Simulation summary

PtRh₃Ba₂Sb₄ (space group No. 115) by r2SCAN => colour CIELAB (L*) 72, colour CIELAB (a*) -1, colour CIELAB (b*) 13, colour CIELAB (C*) 13
indium(III) sulfide (space group No. 141), N(S), Wyckoff position 16h (0, 0.01, 0.75) by r²SCAN with HSE06 band edges => unpaired electrons (charge +3) 0.00, unpaired electrons (charge +2) 1, unpaired electrons (charge +1) 0.00, unpaired electrons (charge -1) 0.00
In₅P₃As₂ (space group No. 12), Se(P) (site 2 of 2), on 1 of 9 sublattice sites by r²SCAN-L => density of states within about 0.4 eV of the Fermi level 0.425 states/eV per atom
NiGeB₂O₆ (space group No. 148) by r²SCAN+U => free path beyond which half of the heat is carried at 300 K by the Boltzmann equation in r2SCAN+U 57.9 nm, share of the heat-carrying phonons' scattering that is by four-phonon collisions at 300 K by the Boltzmann equation in r2SCAN+U 3.0 %